First-principles data

crystal  space group  system  method  S (600 K, doping 1e+18 cm⁻³) [μV/K]  S (600 K, doping 1e+19 cm⁻³) [μV/K]  S (600 K, doping 1e+20 cm⁻³) [μV/K]  S (600 K, doping 1e+21 cm⁻³) [μV/K]
tetragonal double perovskite Ba2HoTaO6  -  n-type carriers  HSE06  -689  -491  -297  -125
irarsite (IrAsS)  P213  p-type transport  r2SCAN+SOC  708  510  317  153